Calculated properties

CdIn4Br6 [P4/mnc] | r2SCAN+rVV10 | S_vib(50 K): 155 J/(mol K) | S_vib(100 K): 309 J/(mol K) | S_vib(200 K): 488 J/(mol K) | S_vib(298 K): 596 J/(mol K) | S_vib(600 K): 786 J/(mol K) | S_vib(1000 K): 926 J/(mol K)
rhombohedral ZrS2 (zirconium disulfide) [R-3m] | r2SCAN+rVV10 | S_vib(50 K): 7.2 J/(mol K) | S_vib(100 K): 23.7 J/(mol K) | S_vib(200 K): 57.9 J/(mol K) | S_vib(298 K): 83.4 J/(mol K) | S_vib(600 K): 132.9 J/(mol K) | S_vib(1000 K): 170.4 J/(mol K); vs observed: ZrS2 (P-3m1): standard entropy = 18.7 cal/(mol K) (298 K)